Computed values

formula	symmetry	theory	remark	result
Ni₄AgPdSn₂	R3m, no. 160	GGA-PBEsol	-	unit cell volume (hexagonal axes) 337.4 Å³; number of formula units Z 3; volume per atom 14.06 Å³
CoThN	P4₂/mmc, no. 131	r2SCAN meta-GGA	-	cell volume (Z = 2) 95.82 Å³; volume per atom 15.97 Å³
Ge₅C₃	P3m1, no. 156	GFN1-xTB (tight binding)	-	cell volume 123.8 Å³; number of formula units Z 1; volume per atom 15.48 Å³
MgY₂O₄	Imma, no. 74	GGA-PBEsol	-	unit cell volume 387.0 Å³; number of atoms in the cell 28
RbCsAgAu₃P₂	Cm, no. 8	r2SCAN meta-GGA	-	volume of the unit cell (16 atoms) 524.8 Å³; volume per atom 32.80 Å³
Sc₂TeSe	R3m, no. 160	GGA-PBEsol	-	cell volume V (hexagonal axes) 261.3 Å³; number of atoms in the cell 12
CsLi2ScBr6	R-3	r2SCAN meta-GGA	-	volume of the unit cell (hexagonal axes) 1036 Å³; number of formula units Z 3
InVTe₄	P-6m2, no. 187	PBE+D3(BJ)	doubtful	volume of the conventional unit cell 157.6 Å³; number of atoms in the cell 6
ZrAuZn₄	P6/mmm, no. 191	OFR2	-	volume of the conventional unit cell (6 atoms) 94.09 Å³
barium zinc oxysulfide	Cmcm, no. 63	rev-vdW-DF2	-	cell volume 309.8 Å³; number of formula units Z 4
Ta₃WCo₆	P1, no. 1	PET-OMat-S (machine-learned potential)	-	unit-cell volume (Z = 1) 132.3 Å³; volume per atom 13.23 Å³
ZnIn2TeS3	P2/m	HSE06+D3	-	unit cell volume (14 atoms) 342.4 Å³